| crystal | space group | functional | result |
|---|---|---|---|
| AuFr₂Cl₅ | I4mm | r2SCAN+rVV10 | electrons per atom (filled shells, Au 5d) 9.0; band centre from the valence band top (filled shells, Au 5d) -4.32 eV; electrons per atom (filled shells, Cl 3p) 5.5; band centre from the valence band top (filled shells, Cl 3p) -2.16 eV |
| Bi₄Au₂Pt | Cmmm | r2SCAN+rVV10 | electrons per atom (filled shells, Bi 6p) 3.1; band centre from the Fermi level (filled shells, Bi 6p) -3.43 eV |